DFT results

- CuPd2Zr3 (space group P4/mmm): DFT-r2SCAN mean Bader basin volume (Zr) 15.0 Å³, mean Bader basin volume (Pd) 22.5 Å³, mean Bader basin volume (Cu) 18.7 Å³
- Nb7TaLi8O24 (space group R3): DFT-r2SCAN highest phonon frequency 893 cm-1, mean phonon frequency 375 cm-1, Debye temperature of the mean phonon frequency 719 K, widest phonon gap 149 cm-1, zero point energy 69.7 meV/atom, isochoric specific heat at 298 K 0.593 J/(g K)
- CdSeHBr (space group C2/m): DFT-HSE06 calculated band gap 3.12 eV
- Ti2RuPdSb2 (space group I-42d): DFT-r2SCAN (remark: without LO-TO splitting) top optical phonon 263 cm-1